Compound, Space group, Method, Result
Mg4AgAu3, R-3m, r2SCAN, energy above the convex hull 1 meV atom⁻¹; E_coh per atom 3.02 eV per atom; DOS at the Fermi level 0.28 per eV per atom; bare Sommerfeld coefficient 5.28 mJ/(mol K²); mass density 9.38 g/cm^3; SOC-corrected formation energy -0.530 eV per atom
YbCuBi, P6_3mc, r2SCAN, energy above the convex hull 58 meV atom⁻¹; E_coh per atom 3.29 eV per atom; DOS at the Fermi level 0.18 per eV per atom; bare Sommerfeld coefficient 1.29 mJ/(mol K²); mass density 10.67 g/cm^3; SOC-corrected formation energy -0.509 eV per atom
Cr5Fe, Cmmm, PBEsol+DMFT, Sommerfeld coefficient γ 45.612 mJ/(mol K²)
LuScTi4Co6, I4/mmm, PBEsol+DMFT, Sommerfeld coefficient γ 52.92 mJ/(mol K²)
K3MnCrO8, R3m, r2SCAN, vibrational entropy S_vib at T = 50 K 47 J/(mol K); vibrational entropy S_vib at T = 100 K 129 J/(mol K); vibrational entropy S_vib at T = 200 K 255 J/(mol K); vibrational entropy S_vib at T = 298 K 347 J/(mol K); vibrational entropy S_vib at T = 600 K 537 J/(mol K); vibrational entropy S_vib at T = 1000 K 693 J/(mol K)
Y2MgRu, P4/mmm, r2SCAN, energy above the convex hull 0.0 meV atom⁻¹; E_coh per atom 4.35 eV per atom; DOS at the Fermi level 0.58 per eV per atom; bare Sommerfeld coefficient 5.48 mJ/(mol K²); mass density 5.20 g/cm^3
VB, Pnma, PBEsol+DMFT, Sommerfeld coefficient γ 1.546 mJ/(mol K²)
La3Mg3Pt2Au, P-62m, r2SCAN, energy above the convex hull 0.0 meV atom⁻¹; E_coh per atom 4.40 eV per atom; DOS at the Fermi level 0.74 per eV per atom; bare Sommerfeld coefficient 15.66 mJ/(mol K²); mass density 8.28 g/cm^3; SOC-corrected formation energy -0.876 eV per atom
Ni8Sn2Ge, Immm, r2SCAN, energy above the convex hull 94 meV atom⁻¹; E_coh per atom 4.42 eV per atom; DOS at the Fermi level 0.56 per eV per atom; bare Sommerfeld coefficient 14.6 mJ/(mol K²); mass density 9.15 g/cm^3; SOC-corrected formation energy -0.092 eV per atom
BaSrNi3, P3m1, r2SCAN+rVV10, energy above the convex hull 5 meV atom⁻¹; E_coh per atom 3.79 eV per atom; DOS at the Fermi level 0.66 per eV per atom; bare Sommerfeld coefficient 7.75 mJ/(mol K²); mass density 5.15 g/cm^3
FeCo6Ge, P-6m2, r2SCAN, energy above the convex hull 158 meV atom⁻¹; E_coh per atom 4.56 eV per atom; DOS at the Fermi level 1.02 per eV per atom; bare Sommerfeld coefficient 19.28 mJ/(mol K²); mass density 8.97 g/cm^3
Cr5Ru3, Cmmm, PBEsol+DMFT, Sommerfeld coefficient γ 19.088 mJ/(mol K²)